First-principles data

At the DFT (r2SCAN) level, Ba2SrGe2 [C2/c, #15] shows a density of states at the Fermi level of 0.075 per eV per atom.
According to DFT (r2SCAN), MgPdAu6 [Fmmm, #69] has a density of states at the Fermi level of 0.30 per eV per atom.
According to r2SCAN+rVV10, La3SiTe2 [Fddd] has a density of states at the Fermi level of 0.38 per eV per atom.
According to DFT (r2SCAN), IrPd3B2 [C2/m, #12] has a density of states at the Fermi level of 0.28 per eV per atom.
According to DFT (r2SCAN), ScTiNiIr [F-43m, #216] has a density of states at the Fermi level of 0.60 per eV per atom.
According to r2SCAN+rVV10, Ag3TiTe4 [P-43m, #215] has a density of states at the Fermi level of 1.02 per eV per atom.
According to DFT (r2SCAN), Nb2V3W [R-3m] has a density of states at the Fermi level of 0.44 per eV per atom.
At the DFT (r2SCAN) level, CeAuPb [P6_3/mmc, #194] shows a density of states at the Fermi level of 0.33 per eV per atom.
At the DFT (r2SCAN) level, ErAu2In [Fm-3m, #225] shows a density of states at the Fermi level of 0.38 per eV per atom.
According to DFT (r2SCAN), Y4NiIn [F-43m, #216] has a density of states at the Fermi level of 0.99 per eV per atom.
According to DFT (r2SCAN), Heusler ScCu2Ga [Fm-3m, #225] has a density of states at the Fermi level of 0.32 per eV per atom.
At the DFT (r2SCAN) level, HfCoRh4Zn2 [P4/mmm, #123] shows a density of states at the Fermi level of 0.63 per eV per atom.
According to DFT (r2SCAN), Ni2TiIn [Fm-3m, #225] has a density of states at the Fermi level of 0.87 per eV per atom.
At the DFT (r2SCAN) level, La12Fe6Sb [Im-3, #204] shows a density of states at the Fermi level of 0.97 per eV per atom.
According to r2SCAN+rVV10, NiSnTe4 [P2/m, #10] has a density of states at the Fermi level of 0.37 per eV per atom.
At the DFT (r2SCAN) level, Hf2Ta4Ga3C3 [C2/c] shows a density of states at the Fermi level of 0.26 per eV per atom.